| formula | space group | system | method | result |
|---|---|---|---|---|
| ordered Sc0.5Al0.5N | Pmc2_1 | C_N defect, site at 0 0.18 0.56, multiplicity 2, Wyckoff letter a | r2SCAN with HSE06 band edges | transition level above valence band (+1/0) 0.94 eV; transition level below conduction band (+1/0) 3.28 eV; transition level above valence band (0/-1) 1.65 eV; transition level below conduction band (0/-1) 2.57 eV |
| CsCdP3O9 | Pnma | H_i defect | r2SCAN with HSE06 band edges | transition level above valence band (+1/-1) 3.85 eV; transition level below conduction band (+1/-1) 2.57 eV |